DFT results

With MS-PBEl, we obtain for trigonal BaSbBiO6 in P312 a unit cell volume (9 atoms) of 154.7 Å³. With SevenNet-0 (machine-learned potential), we obtain for cubic ZrSrO3 a unit cell volume (Z = 1) of 73.97 Å³.